Simulation summary

crystal, space group, method, remark, result
C11H19NO4, "P1, triclinic", DFT-HSE06, -, calculated lowest direct bandgap 6.29 eV; calculated fundamental gap including spin–orbit effects 6.19 eV
LiSr2PuO6, "P21/c, monoclinic", DFT-HSE06, -, calculated lowest direct bandgap 3.43 eV
Na5CaBr7, "Cmcm, orthorhombic", DFT-HSE06, -, calculated lowest direct bandgap 5.34 eV; calculated fundamental gap including spin–orbit effects 5.20 eV; calculated lowest direct bandgap including spin-orbit interaction 5.20 eV
LiTlSn2Br6, "R3, rhombohedral", DFT-HSE06, -, calculated lowest direct bandgap 2.37 eV; calculated fundamental gap including spin–orbit effects 2.20 eV; calculated lowest direct bandgap including spin-orbit interaction 2.23 eV
C10H4Cl2N2S, P-1, r²SCAN+rVV10, -, calculated lowest direct bandgap 1.60 eV
Ba2CePaSb4, "P2/m, monoclinic", DFT-HSE06, -, calculated lowest direct bandgap 0.40 eV
Ba2Se3, "Cmc21, orthorhombic", DFT-HSE06, -, calculated lowest direct bandgap 2.10 eV; calculated fundamental gap including spin–orbit effects 2.09 eV
Ba2TeSe, Pmmn, r²SCAN+rVV10, -, calculated lowest direct bandgap 1.98 eV; calculated fundamental gap including spin–orbit effects 1.75 eV
C14H12CdO8S, P2/c, DFT-HSE06, -, calculated lowest direct bandgap 4.40 eV; calculated fundamental gap including spin–orbit effects 4.40 eV
CsCr5Se8, "C2/m, monoclinic", DFT-HSE06, -, calculated lowest direct bandgap 1.21 eV
RaCu2O4, "I41/a, tetragonal", DFT-HSE06, -, calculated lowest direct bandgap 2.15 eV; calculated fundamental gap including spin–orbit effects 2.08 eV; calculated lowest direct bandgap including spin-orbit interaction 2.10 eV
Cs3PrDy2S6, "C2/m, monoclinic", r²SCAN+rVV10, 4f levels left out, calculated lowest direct bandgap 2.68 eV
Li2La6Y2Si6O24(O2), "P-1, triclinic", DFT-HSE06, -, calculated lowest direct bandgap 5.08 eV; calculated fundamental gap including spin–orbit effects 4.98 eV
Mn3Fe5O12, "P1, triclinic", DFT-HSE06, -, calculated lowest direct bandgap 2.24 eV
monoclinic La2SiO5, -, DFT-r2SCAN, -, calculated lowest direct bandgap 5.06 eV
Rb2ScSi4O10F, "I4/m, tetragonal", DFT-r2SCAN, -, calculated lowest direct bandgap 5.53 eV